Calculated properties

* trigonal Mg2 Pb4 Se5 Te1 [P-3m1]: HSE06 cell volume 327.7 Å³, number of formula units Z 1, volume per atom 27.31 Å³
* tetragonal Al2 Be1 C2 [I-42d]: r2SCAN cell volume (Z = 4) 199.6 Å³